First-principles data

According to r2SCAN+rVV10, GaRbF4 (P4/mbm) has a volume of the unit cell of 172.9 Å³, a number of formula units Z of 2 and a volume per atom of 14.41 Å³. At the r2SCAN+rVV10 level, plumbous chloride (PbCl2) (Fm-3m) shows a volume of the unit cell of 337.2 Å³ and a number of formula units Z of 4. According to BEEF-vdW, yttrium tribromide (YBr3) (R-3) has a volume of the unit cell (hexagonal axes, Z = 6) of 910.8 Å³ and a volume per atom of 37.95 Å³. According to rev-vdW-DF2, SnTe (Cmcm) has a volume of the unit cell of 254.8 Å³ and a number of formula units Z of 4.